Simulation summary

- Ag3Cu in P4/nmm: SevenNet-0 (machine-learned potential) volume of the unit cell (Z = 2) 132.3 Å³
- TaNbW$_{2}$ in Fm$\bar{3}$m: WC volume of the unit cell (16 atoms) 265.2 Å³
- zinc-blende InSb in F-43m: DFT (LDA) volume of the unit cell 270.1 Å³, number of formula units Z 4
- IrRhZn$_{4}$Si$_{2}$ in P$\bar{6}$m2: DFT-PBEsol volume of the unit cell 115.1 Å³, number of atoms in the cell 8
- NiRh2O4 in Fd-3m: DFT-r2SCAN (remark: not the ground state) volume of the unit cell 611.2 Å³, number of formula units Z 8, volume per atom 10.91 Å³
- SrSnO3 in P4/mbm: DFT (LDA) volume of the unit cell (Z = 2) 129.4 Å³
- BaGdLuO$_{4}$ in Cmcm: DFT-r2SCAN volume of the unit cell (Z = 4) 449.4 Å³
- HfZr3Ti3Al in P3m1: DFT-r2SCAN volume of the unit cell 320.0 Å³, number of formula units Z 2, volume per atom 20.00 Å³
- Ti$_{2}$SeS$_{2}$ in Cmc2$_{1}$: r2SCAN+rVV10 volume of the unit cell (40 atoms) 716.8 Å³
- ScRuP in P$\bar{6}$2m: r2SCAN+rVV10 volume of the unit cell 133.0 Å³, number of formula units Z 3, volume per atom 14.78 Å³
- MgHf$_{2}$N$_{2}$ in P$\bar{3}$m1: vdW-DF-cx volume of the unit cell (5 atoms) 67.45 Å³
- ZnIn$_{3}$AsTe$_{4}$ in P1: DFT-r2SCAN volume of the unit cell (9 atoms) 297.1 Å³
- Rb$_{6}$In$_{3}$As$_{5}$ in Cmce: r2SCAN+rVV10 volume of the unit cell 3799 Å³, number of formula units Z 8, volume per atom 33.92 Å³
- BaPt$_{3}$Cu$_{2}$ in P6/mmm: DFT-r2SCAN volume of the unit cell 108.2 Å³, number of atoms in the cell 6
- Cs$_{2}$DyPu$_{2}$S$_{6}$ in C2/m: r2SCAN+rVV10 volume of the unit cell (Z = 2) 691.7 Å³
- Mg$_{2}$CdSe$_{2}$Te in Cmc2$_{1}$: DFT-r2SCAN volume of the unit cell 700.0 Å³, number of formula units Z 4